Computed values

1. SrCu(OH)4·H2O (P2/c, No. 13), (1 0 0) surface plane, terminated by half a plane of O over H and H: r2SCAN meta-GGA moment within spheres of topmost atoms (Cu) 0.67 μB
2. Pu3Si2 (P21/c, No. 14), (1 0 0) surface plane, terminated by Si over Pu: r2SCAN meta-GGA moment within spheres of topmost atoms (Pu) 5.13 μB
3. CoNa2GeO4 (Pc, No. 7), (0 1 0) surface plane, terminated by O over NaCo, O and O: r2SCAN+U moment within spheres of topmost atoms (Co) 2.42 μB
4. Sr3ScCrO6 (R-3c), (11-20) surface, ending in 2 Sr over 2 O: r2SCAN+U moment within spheres of topmost atoms (Cr) 2.36 μB
5. NiCsBr3 (P63/mmc, No. 194), (10-10) surface plane, terminated by Cs over Br: r2SCAN+U+rVV10 moment within spheres of topmost atoms (Ni) 1.63 μB
6. MnYSe3 (Pnma, No. 62), (0 0 1) surface plane, terminated by Se over Y: r2SCAN meta-GGA moment within spheres of topmost atoms (Mn) 4.35 μB
7. CrLaSrO4 (I4mm, No. 107), (1 1 0) surface plane, terminated by half a plane of O over SrLaCrO2: r2SCAN+U moment within spheres of topmost atoms (Cr) 2.25 μB
8. ZnMnScS4 (Imma), (011) surface, ending in half a plane of Mn over Zn: r2SCAN meta-GGA moment within spheres of topmost atoms (Mn) 4.09 μB
9. Sn4Ti6Hf (R-3m, No. 166), (01-12) surface plane, terminated by Sn over 2 Ti: r2SCAN meta-GGA moment within spheres of topmost atoms (Ti) 0.45 μB